DFT results

When Mg4GeSi (P4/mmm, No. 123) is calculated with r2SCAN, the Pugh's ratio B/G is 1.13, the longitudinal acoustic velocity is 6.96 km/s, the transverse sound velocity is 4.43 km/s, the mean acoustic wave velocity is 4.87 km/s, the θD is 523 K and the κ_min is 1.1 W/m-K.

We ran r2SCAN+rVV10 on K2NdP2S7 (P2_1/c, No. 14) and found that its Pugh's ratio B/G is 2.18, its longitudinal acoustic velocity is 3.81 km/s, its transverse sound velocity is 2.03 km/s, its mean acoustic wave velocity is 2.27 km/s, its θD is 231 K and its κ_min is 0.51 W/m-K.

When MgVRhIr intermetallic (P4mm, No. 99) is calculated with r2SCAN (remark: metallic, and in good metals electrons carry most of the heat), the Pugh's ratio B/G is 2.14, the longitudinal acoustic velocity is 5.13 km/s, the transverse sound velocity is 2.75 km/s, the mean acoustic wave velocity is 3.07 km/s, the θD is 377 K and the κ_min is 1.0 W/m-K.

We ran r2SCAN+U on the barium yttrium iron oxide Ba2YFeO5 (P2_1/c, No. 14) and found that its Pugh's ratio B/G is 1.90, its longitudinal acoustic velocity is 4.93 km/s, its transverse sound velocity is 2.74 km/s, its mean acoustic wave velocity is 3.05 km/s, its θD is 355 K and its κ_min is 0.89 W/m-K.

We ran r2SCAN on the calcium gallium fluoride CaGaF5 (C2/c, No. 15) and found that its Pugh's ratio B/G is 2.34, its longitudinal acoustic velocity is 6.11 km/s, its transverse sound velocity is 3.19 km/s, its mean acoustic wave velocity is 3.57 km/s, its θD is 441 K and its κ_min is 1.2 W/m-K.

When the calcium yttrium arsenide CaY2As2 (P4/mbm, No. 127) is calculated with r2SCAN (remark: metallic, and in good metals electrons carry most of the heat), the Pugh's ratio B/G is 1.49, the longitudinal acoustic velocity is 5.16 km/s, the transverse sound velocity is 3.07 km/s, the mean acoustic wave velocity is 3.40 km/s, the θD is 349 K and the κ_min is 0.75 W/m-K.

We ran r2SCAN on Y3AgAl3 intermetallic (C2/m, No. 12) (remark: metallic, and in good metals electrons carry most of the heat) and found that its Pugh's ratio B/G is 1.76, its longitudinal acoustic velocity is 5.25 km/s, its transverse sound velocity is 2.98 km/s, its mean acoustic wave velocity is 3.32 km/s, its θD is 343 K and its κ_min is 0.75 W/m-K.

We ran r2SCAN+U on CaMn2(P2O7)2 (P1, No. 1) and found that its Pugh's ratio B/G is 1.67, its longitudinal acoustic velocity is 5.93 km/s, its transverse sound velocity is 3.42 km/s, its mean acoustic wave velocity is 3.80 km/s, its θD is 492 K and its κ_min is 1.3 W/m-K.

We ran r2SCAN+U on the silver palladium chromium oxide Ag2PdCr2O6 (C2/m, No. 12) and found that its Pugh's ratio B/G is 4.07, its longitudinal acoustic velocity is 5.19 km/s, its transverse sound velocity is 2.23 km/s, its mean acoustic wave velocity is 2.52 km/s, its θD is 319 K and its κ_min is 0.97 W/m-K.

We ran r2SCAN+rVV10 on La3Au2As4 (C2/m) (remark: metallic, and in good metals electrons carry most of the heat) and found that its Pugh's ratio B/G is 2.57, its longitudinal acoustic velocity is 3.55 km/s, its transverse sound velocity is 1.80 km/s, its mean acoustic wave velocity is 2.01 km/s, its θD is 206 K and its κ_min is 0.47 W/m-K.

We ran r2SCAN on La2Zn3In3 intermetallic (Pmmm, No. 47) (remark: metallic, and in good metals electrons carry most of the heat) and found that its Pugh's ratio B/G is 1.84, its longitudinal acoustic velocity is 3.67 km/s, its transverse sound velocity is 2.06 km/s, its mean acoustic wave velocity is 2.29 km/s, its θD is 235 K and its κ_min is 0.51 W/m-K.

When Ti5PdZn4 (Pmmm) is calculated with r2SCAN (remark: metallic, and in good metals electrons carry most of the heat), the Pugh's ratio B/G is 2.04, the longitudinal acoustic velocity is 5.57 km/s, the transverse sound velocity is 3.03 km/s, the mean acoustic wave velocity is 3.38 km/s, the θD is 405 K and the κ_min is 1.0 W/m-K.

We ran r2SCAN on Sc3RhPdPtGa3 (P-6, No. 174) (remark: metallic, and in good metals electrons carry most of the heat) and found that its Pugh's ratio B/G is 3.06, its longitudinal acoustic velocity is 4.69 km/s, its transverse sound velocity is 2.24 km/s, its mean acoustic wave velocity is 2.52 km/s, its θD is 292 K and its κ_min is 0.77 W/m-K.

We ran r2SCAN+rVV10 on La2Ga2Se (R-3m) (remark: metallic, and in good metals electrons carry most of the heat) and found that its Pugh's ratio B/G is 1.40, its longitudinal acoustic velocity is 4.64 km/s, its transverse sound velocity is 2.80 km/s, its mean acoustic wave velocity is 3.10 km/s, its θD is 313 K and its κ_min is 0.66 W/m-K.

When Nb2RuB2 (P4/mbm) is calculated with r2SCAN (remark: metallic, and in good metals electrons carry most of the heat), the Pugh's ratio B/G is 1.67, the longitudinal acoustic velocity is 7.68 km/s, the transverse sound velocity is 4.43 km/s, the mean acoustic wave velocity is 4.91 km/s, the θD is 642 K and the κ_min is 1.8 W/m-K.

We ran r2SCAN on SrScPt intermetallic (P4/nmm, No. 129) (remark: metallic, and in good metals electrons carry most of the heat) and found that its Pugh's ratio B/G is 3.23, its longitudinal acoustic velocity is 2.99 km/s, its transverse sound velocity is 1.40 km/s, its mean acoustic wave velocity is 1.57 km/s, its θD is 156 K and its κ_min is 0.36 W/m-K.

When the rubidium tungsten selenide Rb2WSe4 (Pnma, No. 62) is calculated with r2SCAN+rVV10, the Pugh's ratio B/G is 1.81, the longitudinal acoustic velocity is 2.51 km/s, the transverse sound velocity is 1.42 km/s, the mean acoustic wave velocity is 1.58 km/s, the θD is 146 K and the κ_min is 0.29 W/m-K.

When CaTcO3 (Pnma) is calculated with r2SCAN, the Pugh's ratio B/G is 2.08, the longitudinal acoustic velocity is 7.65 km/s, the transverse sound velocity is 4.14 km/s, the mean acoustic wave velocity is 4.62 km/s, the θD is 608 K and the κ_min is 1.7 W/m-K.

We ran r2SCAN on CoZnAs (P4/nmm) (remark: metallic, and in good metals electrons carry most of the heat) and found that its Pugh's ratio B/G is 1.86, its longitudinal acoustic velocity is 5.16 km/s, its transverse sound velocity is 2.89 km/s, its mean acoustic wave velocity is 3.21 km/s, its θD is 396 K and its κ_min is 1.0 W/m-K.

We ran r2SCAN+rVV10 on HfTeSe (C2/m, No. 12) and found that its Pugh's ratio B/G is 1.44, its longitudinal acoustic velocity is 2.78 km/s, its transverse sound velocity is 1.67 km/s, its mean acoustic wave velocity is 1.85 km/s, its θD is 181 K and its κ_min is 0.37 W/m-K.

We ran r2SCAN on Y3RuAg2 intermetallic (P4/mmm, No. 123) (remark: metallic, and in good metals electrons carry most of the heat) and found that its Pugh's ratio B/G is 2.37, its longitudinal acoustic velocity is 4.25 km/s, its transverse sound velocity is 2.21 km/s, its mean acoustic wave velocity is 2.47 km/s, its θD is 261 K and its κ_min is 0.61 W/m-K.

We ran r2SCAN+rVV10 on C8H12MgN2O8 (P2_1/c, No. 14) and found that its Pugh's ratio B/G is 1.82, its longitudinal acoustic velocity is 5.56 km/s, its transverse sound velocity is 3.13 km/s, its mean acoustic wave velocity is 3.48 km/s, its θD is 517 K and its κ_min is 1.6 W/m-K.

We ran r2SCAN on SmCrB4 (Pbam) (remark: metallic, and in good metals electrons carry most of the heat) and found that its Pugh's ratio B/G is 0.99, its longitudinal acoustic velocity is 8.37 km/s, its transverse sound velocity is 5.50 km/s, its mean acoustic wave velocity is 6.02 km/s, its θD is 826 K and its κ_min is 2.3 W/m-K.

We ran r2SCAN on the barium palladium silver silicide Ba2Pd6AgSi (C2/m, No. 12) (remark: metallic, and in good metals electrons carry most of the heat) and found that its Pugh's ratio B/G is 2.73, its longitudinal acoustic velocity is 3.73 km/s, its transverse sound velocity is 1.85 km/s, its mean acoustic wave velocity is 2.08 km/s, its θD is 221 K and its κ_min is 0.53 W/m-K.